First-principles data

compound  space group  system  functional  remark  result
KBeInCl4  P2_1/m  -  r2SCAN+rVV10  -  electron effective mass along b 1.7 m_e; effective electron mass m*_e (∥ [101]) 2.7 m_e; conduction-band effective mass at 21° from the a axis 8.5 m_e
Sr2BiS4  Pbam  -  r2SCAN+rVV10  -  enthalpy of formation -1.50 eV per atom
Zr2PdNiCu2Ga2  P-4m2  -  MS-PBEl  -  near-Fermi-level density of states (DOS, window half-width ≈ 0.4 eV) 0.405 states/eV per atom
bixbyite scandia  -  complex of a Mg atom occupying a Sc lattice site and the H interstitial (Mg(Sc)–H(i))  HSE  -  binding energy of the complex for Fermi energy at mid-gap (positive = bound) 0.55 eV; binding energy of the complex for Fermi energy at the conduction band edge (positive = bound) -0.20 eV; binding energy of the complex for neutral pair from neutral constituents (positive = bound) 5.24 eV
Co3RhAs4  Pm  -  r²SCAN  -  mean net atomic charge of Co from Bader analysis 0.22 e; mean net atomic charge of Rh from Bader analysis -0.15 e; mean net atomic charge of As from Bader analysis -0.13 e
Bi2Mg4O9  R-3c  -  r²SCAN  -  computed minimum direct band gap 2.41 eV
LaAuOSe  P4bm  -  r²SCAN  -  enthalpy of formation -2.09 eV per atom
Y2Ir4Ge3Si  P-4m2  -  r²SCAN  -  ε_2 at 3 eV excluding the intraband (Drude) term 11; ε_2 at 5 eV excluding the intraband (Drude) term 8.3
YMgAlS4  Imma  -  r2SCAN shifted to the HSE06 gap  -  long-wavelength index of refraction 2.28; high-frequency relative permittivity 5.22; index of refraction n for 589 nm light 2.40; optical anisotropy Δn in the long-wavelength limit 0.018; birefringence (λ = 589 nm) 0.017; direct absorption onset at α = 1 μm⁻¹ 3.16 eV
Ba2Sb  I4/mmm  (110) surface, ending in half a plane of Ba over BaSb  r2SCAN+rVV10  -  outward relaxation of surface Ba atoms relative to the slab center 0.07 Å
Gd3YCd12  P-6m2  -  HSE  -  near-Fermi-level density of states (DOS, window half-width ≈ 0.4 eV) 0.429 states/eV per atom; spin polarisation of the electronic states near the Fermi level -6.59 %; maximum local spin moment 7.270 μB
Ta2NbB4  Immm  -  r²SCAN  -  atomic volume 10.4 Å^3/atom
K3BrCl2  P-3m1  (21-32) face  r²SCAN  -  γ_surf 0.23 J/m2
La2Rh4FeBi3  P-4m2  -  HSE  not the ground state  computed E_g 0.00 eV
C18H28Cl4N4O10S2Zn  P-1  (1 0 0) face, H termination above H (out of CH2), a half layer of H, C, CH (out of CH2) and H, from the bulk band edges  r2SCAN+rVV10  -  surface ionisation energy 5.75 eV
RaLa2Br8  C2/m  -  r2SCAN+rVV10  -  atomic volume 31.8 Å^3/atom